DFT results

* MgZnTe2 (space group I-42d), N on Te's site: HSE06 hybrid DFT (−/0) level relative to the valence band maximum 0.11 eV, (−/0) level's depth below the conduction band minimum 2.68 eV
* wurtzite CdTe (space group P63mc), Cd on Te's site: HSE06 hybrid DFT (+/2+) level relative to the valence band maximum 1.07 eV, (+/2+) level's depth below the conduction band minimum 0.55 eV, (0/+) level relative to the valence band maximum 1.13 eV, (0/+) level's depth below the conduction band minimum 0.48 eV, (−/0) level relative to the valence band maximum 1.56 eV, (−/0) level's depth below the conduction band minimum 0.05 eV
* aluminum nitride, Mo in an interstitial position: r2SCAN with HSE06 band edges (remark: further charges may be stable) (3+/4+) level relative to the valence band maximum 0.74 eV, (3+/4+) level's depth below the conduction band minimum 4.85 eV, (2+/3+) level relative to the valence band maximum 2.24 eV, (2+/3+) level's depth below the conduction band minimum 3.36 eV, (+/2+) level relative to the valence band maximum 2.48 eV, (+/2+) level's depth below the conduction band minimum 3.11 eV
* ZnAsF5 (space group C2/c, No. 15), interstitial Zn: DD-RSH-CAM (remark: further charges may be stable; From another starting structure this defect rearranged the whole cell, so a lower form exists, its energies are upper limits, and its levels may be wrong) (0/2+) level relative to the valence band maximum 5.50 eV, (0/2+) level's depth below the conduction band minimum 3.71 eV
* amorphous SrTiO3, interstitial C, mean over sites: HSE06 hybrid DFT (remark: this method failed its lab check; a learned potential made the glass) (2+/4+) level relative to the valence band maximum 2.74 eV, (2+/4+) level's depth below the conduction band minimum 2.06 eV, (0/2+) level relative to the valence band maximum 3.62 eV, (0/2+) level's depth below the conduction band minimum 1.19 eV, (2−/0) level relative to the valence band maximum 3.81 eV, (2−/0) level's depth below the conduction band minimum 1.00 eV
* 4H-silicon carbide, O in an interstitial position neighboring O in an interstitial position: r2SCAN meta-GGA (remark: O_i–O_i(+2) can rearrange into a lower defect) (0/2+) level relative to the valence band maximum 0.12 eV
* BaAl(BO3)F2 (space group P-62c), Si on Al's site: DD-RSH-CAM (−/+) level relative to the valence band maximum 8.39 eV, (−/+) level's depth below the conduction band minimum 2.56 eV
* Cd4Te3S (space group Pmm2, No. 25), In substituting for Cd, position 1a, x/a = 0, y/b = 0, z/c = 0: r2SCAN+rVV10 with HSE06 band edges (0/+) level relative to the valence band maximum 1.33 eV, (0/+) level's depth below the conduction band minimum 0.02 eV